First-principles data

Crystal, Space group, Functional, Result
BiMn(BO3)2, "P-1, #2", r²SCAN+U, elastic constant (C24) 6.5 GPa; elastic constant (C25) -17.5 GPa; elastic constant (C26) 5.2 GPa; elastic constant (C34) -9.7 GPa; elastic constant (C35) -5.9 GPa; elastic constant (C36) 2.0 GPa
3R-copper(I) gallium oxide, -, r²SCAN+rVV10, lattice thermal conductivity in its best direction at 300 K by the Boltzmann equation in r2SCAN 47.10 W/(m K)
TaPd6Zn, "P4/mmm, #123", DFT (r2SCAN), elastic constant (C11) 261 GPa; elastic constant (C12) 168 GPa; elastic constant (C13) 155 GPa; elastic constant (C33) 245 GPa; elastic constant (C44) 104 GPa; elastic constant (C66) 103 GPa
NaCaBr3, "R-3, #148", r²SCAN+rVV10, energy above hull 6 meV/atom; cohesive energy 3.65 eV/atom; density 3.30 g/cm³